r2SCAN+U gives tetragonal NiSb$_2$O$_4$ [P4$_2$/mbc, tetragonal] a calculated least direct gap slope with log volume of 3.83 eV, a log moment slope with log volume of -0.01 and a hydrostatic bulk modulus of 64.4 GPa.

r2SCAN+U predicts that monoclinic SrFe$_3$O$_{13}$P$_3$ [P2$_1$/m, monoclinic] has a calculated least direct gap slope with log volume of -3.18 eV, a log moment slope with log volume of 0.05 and a hydrostatic bulk modulus of 88.1 GPa.